GFN1-xTB (tight binding) run on InGaAl2P3As in Pmm2 finished: volume of the unit cell = 181.8 Å³, number of atoms in the cell = 8
HSE06 run on RbNaAg2Te2 in P-3m1 finished: volume of the unit cell (6 atoms) = 182.0 Å³, volume per atom = 30.34 Å³
r2SCAN run on GaTe₂Tl in I4/mcm finished: cell volume V = 508.2 Å³, number of formula units Z = 4
PET-OMat-S (machine-learned potential) run on Al₄CoIrNi₂ in Cm finished: cell volume = 399.1 Å³, number of formula units Z = 4, volume per atom = 12.47 Å³
r2SCAN+rVV10 run on Al5Sb3Po3 in Pmm2 finished: volume of the unit cell (Z = 1) = 348.4 Å³, volume per atom = 31.67 Å³
LDA run on antiperovskite CLa₃Pb finished: volume of the conventional unit cell (Z = 1) = 134.7 Å³, volume per atom = 26.94 Å³
PBE run on NbO₈TiV₂ in Cmm2 finished: conventional cell volume (24 atoms) = 257.6 Å³
MACE-MPA-0 (machine-learned potential) run on O₁₄SnTi₃Y₄ in R-3m finished: unit cell volume (hexagonal axes) = 812.9 Å³, number of atoms in the cell = 66
r2SCAN+rVV10 run on PtS₆WZr in P3m1 finished: cell volume V (9 atoms) = 178.8 Å³
r2SCAN run on O₂Si in I-42d finished: cell volume (12 atoms) = 179.0 Å³
r2SCAN+rVV10 run on Al₁₀W₃Zn₅ in P321 finished: unit cell volume (Z = 1) = 268.9 Å³, volume per atom = 14.94 Å³
GFN1-xTB (tight binding) run on Ag₂BrI in P4/nmm finished: unit cell volume = 216.9 Å³, number of formula units Z = 2
rev-vdW-DF2 run on BiLaSn in P4/nmm finished: volume of the unit cell = 188.2 Å³, number of atoms in the cell = 6, volume per atom = 31.36 Å³
r2SCAN run on Li₃NbO₄ in P2/c finished: unit cell volume (Z = 2) = 148.6 Å³, volume per atom = 9.290 Å³
r2SCAN+rVV10 run on As₂CeCu in P4/nmm finished: conventional cell volume (Z = 2) = 155.3 Å³, volume per atom = 19.41 Å³
r2SCAN run on Al₅FeTc₄ in Pmmm finished: unit cell volume (Z = 1) = 140.0 Å³
PBEsol run on AlCu₂Rh in F-43m finished: volume of the conventional unit cell (Z = 4) = 199.7 Å³
PBEsol run on C₄Nb₃Y₂ in C2/m finished: volume of the conventional unit cell (Z = 2) = 248.1 Å³
PBEsol run on Al₅CuIr₄ in P4/mmm finished: conventional cell volume (Z = 1) = 132.6 Å³
r2SCAN+rVV10 run on Bi₂O₈Pb₅ in P1 finished: unit-cell volume = 299.5 Å³, number of formula units Z = 1
HSE06 run on TaNi5Al4 in P4/mmm finished: cell volume V = 121.8 Å³, number of atoms in the cell = 10, volume per atom = 12.18 Å³
PBEsol run on PtFe in P-6m2 finished: volume of the conventional unit cell = 26.99 Å³, number of atoms in the cell = 2
r2SCAN+rVV10 run on α-K₂Te₂ finished: cell volume V = 502.2 Å³, number of atoms in the cell = 12, volume per atom = 41.85 Å³
TM run on CuSnZr in P-6m2 finished: unit cell volume = 110.5 Å³, number of atoms in the cell = 6